Simulation summary

Within MPB, on r2SCAN with the gap of HSE06, trigonal Al1 Li1 P2 S6 (P-31c) is found to have a minimum wavelength for anomalous GVD in a waveguide of 604 nm.
tetragonal Ba11 Sr4 (P42/mnm) was studied in DFT-r2SCAN, where its 5p orbital population per Ba atom (occupied states) equals 6.0 and its barycentre of the filled part of the Ba 5p band referenced to the Fermi energy equals -14.76 eV.